* AgO$_{6}$WZn$_{2}$ [C2/m]: DFT (r2SCAN) E$_{form}$ -1.55 eV per atom
* Ta2Sb5S12 [C2/m]: r2SCAN+rVV10 single-crystal elastic constant C11 60.6 GPa, single-crystal elastic constant C12 11.7 GPa, single-crystal elastic constant C13 20.8 GPa, single-crystal elastic constant C22 86.2 GPa, single-crystal elastic constant C23 16.8 GPa, single-crystal elastic constant C33 76.0 GPa
* CdNa$_{2}$O$_{8}$S$_{2}$ [C2/c], holes in the valence band: r2SCAN + spin-orbit coupling peak τ-scaled power factor σS²/τ at 300 K 11 ×10¹⁰ W/(m K² s), peak τ-scaled power factor σS²/τ at 600 K 15 ×10¹⁰ W/(m K² s), peak τ-scaled power factor σS²/τ at 900 K 14 ×10¹⁰ W/(m K² s)
* SrCaSiS4 [P21/m]: DFT (r2SCAN) mean Bader basin volume V$_{Bader}$ of Sr 19.2 Å3, mean Bader basin volume V$_{Bader}$ of Ca 13.7 Å3, mean Bader basin volume V$_{Bader}$ of Si 5.3 Å3, mean Bader basin volume V$_{Bader}$ of S 31.6 Å3
* Ni$_{2}$O$_{3}$ [R$\bar{3}$c]: r2SCAN+U average volume per atom 9.1 Å³/atom
* Bi$_{3}$Sr [C2/m]: HSE06 with spin-orbit coupling HSE06+SOC band gap 0.00 eV, E$_{inv}$ (HSE06, negative for inverted bands) -1.21 eV, topological energy gap from the HSE06 hybrid functional 0.00 eV
* triclinic C₁₃H₁₂AgN₃O₃ [P1̄]: r2SCAN+rVV10 single-crystal elastic constant C24 10.5 GPa, single-crystal elastic constant C25 -3.8 GPa, single-crystal elastic constant C26 -2.6 GPa, single-crystal elastic constant C34 19.0 GPa, single-crystal elastic constant C35 -10.0 GPa, single-crystal elastic constant C36 -5.3 GPa
* CsSc2Se3 [P-3m1]: DFT (r2SCAN) density ρ 4.89 g/cm³, decomposition energy ΔE$_{d}$ (compound minus competing phases) 10 meV/atom, cohesion energy 4.55 eV per atom, total DOS at the Fermi energy 0.35 per eV per atom
* S$_{3}$SnSr [Pnma], at 300 kelvin: DFT (r2SCAN) lattice heat conductivity 2.3 W m-1 K-1, isotopically pure lattice thermal conductivity 2.3 W m-1 K-1, κ$_{L}$ at 100 nm grain size 1.7 W m-1 K-1, thermal diffusivity due to phonons 1.4 mm²/s, volumetric specific heat at constant volume 1.67 MJ/(m³ K), heat-capacity-weighted phonon–phonon linewidth in per cent of frequency 2.4
* BaF$_{6}$Zn$_{2}$ [C2/m]: DFT (r2SCAN) average volume per atom 15.9 Å³/atom
* BaSe$_{4}$SnSr [Ama2]: r2SCAN+rVV10 (remark: has imaginary modes) most negative phonon frequency -28 1/cm, largest phonon frequency in the Brillouin zone 256 1/cm, frequency of the uppermost LO branch as q → 0 256 1/cm
* MgNdPt [P$\bar{6}$2m]: DFT (r2SCAN) phonon energy at which the cumulative resistivity at 77 K reaches 50% of its total 10 meV
* B$_{2}$Ba$_{2}$MgO$_{6}$ [R$\bar{3}$m], O$_\text{i}$ defect: r2SCAN with HSE06 band edges (remark: further charges may be stable) emission bandwidth at 300 K for electron capture by a center of charge -1 0.85 eV
* Y3Cu4Ge4 [Immm]: DFT (r2SCAN) intraband plasma frequency Ω$_{p}$ 3.2 eV, v$_{F}$,rms 0.61 ×10⁶ m/s, ω$_{log}$ 15 meV, coupling-weighted RMS phonon energy 18 meV, λ⟨(ħω)²⟩ 58 meV², energy below which phonons contribute 50% of the EPC constant λ 17 meV
* Cl$_{8}$Co$_{2}$LaRb [R$\bar{3}$]: r2SCAN+U+rVV10 ΔE to next VB (same spin) 0.08 eV
* CdEuPd [Pnma], (0 0 1) surface, terminated by Eu over Pd: DFT (r2SCAN) E$_{vac}$ − E$_{F}$ 2.68 eV
* Bi2S3 [R-3m]: r2SCAN+rVV10 shifted to the HSE06 gap static refractive index n(0) 3.52, electronic dielectric constant 12.4, refractive index n (λ = 589 nm) 4.43, long-wavelength birefringence 0.227, birefringence Δn at 589 nm 0.243, lowest photon energy with direct absorption coefficient α$_{dir}$ ≥ 1 μm⁻¹ 1.80 eV; vs expt.: Bi2S3 (orthorhombic, Pnma): electronic permittivity 10.9
* Nb$_{3}$Si$_{2}$ [P4/mbm], -2% biaxial strain parallel to (110): DFT (PBEsol) average volume per atom 15.2 Å³/atom
* HgGeTe [P3m1], (10-10) surface, ending in Te over Ge: r2SCAN+rVV10 E$_{vac}$ − E$_{F}$ 5.04 eV
* AgF$_{4}$Y [I4$_{1}$/amd]: DFT (r2SCAN) average volume per atom 14.1 Å³/atom
* AsBi$_{3}$Te$_{3}$ [P2$_{1}$/m]: r2SCAN+D4 bulk elastic modulus 32 GPa
* GaNi$_{2}$Pt [P4/mmm]: PET-OMat-S (machine-learned potential) lowest ω$_{opt}$(Γ) (< 0 if imaginary) 101.8 1/cm
* film of tetragonal HfH$_{2}$(101) on tetragonal Mo$_{3}$B$_{2}$(100): r2SCAN+rVV10 ideal work of separation 4.14 J/m2, minimum interfacial distance 1.81 Å, work function difference (film minus the substrate) -0.818 eV
* Hg$_{2}$MgS$_{3}$ [Imm2], S$_\text{Hg}$ defect: r2SCAN+rVV10 with HSE06 band edges (remark: further charges may be stable) ZPL position for electron capture by a center of charge +1 0.79 eV, structural relaxation energy after a defect of charge +1 captures an electron 0.54 eV, average vibrational quantum for electron capture by a centre of charge +1 24 meV, classical electron capture barrier ΔE$_{b}$ (initial charge +1) 0.03 eV